DFT results

Q: What does r²SCAN give for YRh3P in I4mm?
A: The colour CIELAB (L*) is 80, the colour CIELAB (a*) is -1, the colour CIELAB (b*) is -2 and the colour CIELAB (C*) is 2.

Q: What does r²SCAN give for InSn4Bi in C2/m?
A: The colour CIELAB (L*) is 93, the colour CIELAB (a*) is 0.00, the colour CIELAB (b*) is 1 and the colour CIELAB (C*) is 1.

Q: What does r²SCAN give for Sr2Ca2Ag15 in R-3m?
A: The colour CIELAB (L*) is 90, the colour CIELAB (a*) is -1, the colour CIELAB (b*) is 9 and the colour CIELAB (C*) is 9.

Task: estimate the r²SCAN result for CaAu11Sn in C2/m.
Answer: colour CIELAB (L*) 86, colour CIELAB (a*) 0.00, colour CIELAB (b*) 14 and colour CIELAB (C*) 14

Q: What does r²SCAN give for Rh4PdZn5 in P4/mmm?
A: The colour CIELAB (L*) is 77, the colour CIELAB (a*) is -1, the colour CIELAB (b*) is -1 and the colour CIELAB (C*) is 1.

Task: estimate the r²SCAN result for Sc4C5 in Pbam.
Answer: colour CIELAB (L*) 64, colour CIELAB (a*) 1, colour CIELAB (b*) -2 and colour CIELAB (C*) 2

Q: What does r²SCAN give for SrPd2SiP in I4mm?
A: The colour CIELAB (L*) is 73, the colour CIELAB (a*) is 5, the colour CIELAB (b*) is 15 and the colour CIELAB (C*) is 16.

Q: What does r²SCAN give for La3Ni3Sb4 in I-43d?
A: The colour CIELAB (L*) is 71, the colour CIELAB (a*) is 1, the colour CIELAB (b*) is -3 and the colour CIELAB (C*) is 4.

Q: What does r²SCAN give for Ca3Ge3Si in C2/m?
A: The colour CIELAB (L*) is 72, the colour CIELAB (a*) is 0.00, the colour CIELAB (b*) is -2 and the colour CIELAB (C*) is 2.

Q: What does r²SCAN give for W3Ir2N in P4_132?
A: The colour CIELAB (L*) is 82, the colour CIELAB (a*) is 0.00, the colour CIELAB (b*) is 0.00 and the colour CIELAB (C*) is 0.00.

Task: estimate the r²SCAN result for Ni3Cu in I4/mmm.
Answer: colour CIELAB (L*) 85, colour CIELAB (a*) 2, colour CIELAB (b*) 3 and colour CIELAB (C*) 3

Q: What does r²SCAN give for Hf2Bi in C2/m?
A: The colour CIELAB (L*) is 78, the colour CIELAB (a*) is 1, the colour CIELAB (b*) is 3 and the colour CIELAB (C*) is 3.

Q: What does r²SCAN give for Sc4Zn in I4/mmm?
A: The colour CIELAB (L*) is 73, the colour CIELAB (a*) is 1, the colour CIELAB (b*) is 1 and the colour CIELAB (C*) is 1.

Q: What does r²SCAN give for YRh4Sn6 in I-42m?
A: The colour CIELAB (L*) is 76, the colour CIELAB (a*) is -1, the colour CIELAB (b*) is -3 and the colour CIELAB (C*) is 3.

Q: What does r²SCAN give for MgPt2 in Cmcm?
A: The colour CIELAB (L*) is 82, the colour CIELAB (a*) is 0.00, the colour CIELAB (b*) is 1 and the colour CIELAB (C*) is 1.

Task: estimate the r²SCAN result for Sc2Cu2P3 in C2/m.
Answer: colour CIELAB (L*) 75, colour CIELAB (a*) 0.00, colour CIELAB (b*) 4 and colour CIELAB (C*) 4

Task: estimate the r²SCAN result for BaAgIn2Sn in Imm2.
Answer: colour CIELAB (L*) 80, colour CIELAB (a*) -1, colour CIELAB (b*) 1 and colour CIELAB (C*) 1

Q: What does r²SCAN give for NiRu3P8 in P2/m?
A: The colour CIELAB (L*) is 72, the colour CIELAB (a*) is -1, the colour CIELAB (b*) is -2 and the colour CIELAB (C*) is 3.

Q: What does r²SCAN give for NdPt in Cmcm?
A: The colour CIELAB (L*) is 73, the colour CIELAB (a*) is -2, the colour CIELAB (b*) is -5 and the colour CIELAB (C*) is 5.

Task: estimate the r²SCAN result for BaPt3GaSi in Cmcm.
Answer: colour CIELAB (L*) 70, colour CIELAB (a*) 6, colour CIELAB (b*) 2 and colour CIELAB (C*) 6

Q: What does r²SCAN give for BaAu3Sn in I4mm?
A: The colour CIELAB (L*) is 82, the colour CIELAB (a*) is -2, the colour CIELAB (b*) is 7 and the colour CIELAB (C*) is 7.

Q: What does r2SCAN+rVV10 give for Sc6BiSb2Te3 in C2/m?
A: The colour CIELAB (L*) is 66, the colour CIELAB (a*) is -1, the colour CIELAB (b*) is -1 and the colour CIELAB (C*) is 1.

Q: What does r²SCAN give for Ag4Sn in I4/m?
A: The colour CIELAB (L*) is 87, the colour CIELAB (a*) is 2, the colour CIELAB (b*) is 1 and the colour CIELAB (C*) is 2.

Task: estimate the r²SCAN result for TaNbSn in I4mm.
Answer: colour CIELAB (L*) 77, colour CIELAB (a*) 0.00, colour CIELAB (b*) 3 and colour CIELAB (C*) 3